DFT results

Q: What does r²SCAN give for Al₀.₆₃Si₀.₂₈Y₀.₀₉O₁.₆₄ glass (remark: a learned potential made the glass)?
A: The calculated bandgap with tail states is 4.354 eV.

Task: estimate the HSE result for silicon yttrium oxynitride glass (Y/(Si+Y) = 0.36, N/(N+O) = 0.06) (remark: a learned potential made the glass).
Answer: calculated bandgap with tail states 5.172 eV

Q: What does HSE give for Al₀.₅₈La₀.₃₃Si₀.₀₉O₁.₅₅ glass (remark: a learned potential made the glass)?
A: The calculated bandgap with tail states is 5.324 eV.

Task: estimate the HSE result for Al₀.₅Ta₀.₃Si₀.₂O₁.₉ glass (remark: a learned potential made the glass).
Answer: calculated bandgap with tail states 5.124 eV